1. Mn2CoGa [F-43m]: MS-PBEl magnetic moment 8.0 μB per formula unit
2. Na2Pb2TeSe2 [R-3m]: r²SCAN total magnetic moment 0.00 μB/formula unit
3. Sr₃Be₂O₅ [P2₁/c]: HSE06 total magnetic moment 0.00 μB per formula unit
4. RuHg7As16 [P1]: r2SCAN+rVV10 net magnetic moment 0.00 μB per formula unit